Simulation summary

Q: What does r²SCAN give for YAuO3 (P21/m) (at 300 kelvin)?
A: The lattice thermal conductivity (a) is 10 W/(m K), the lattice thermal conductivity (b) is 19 W/(m K) and the lattice thermal conductivity (c) is 15 W/(m K).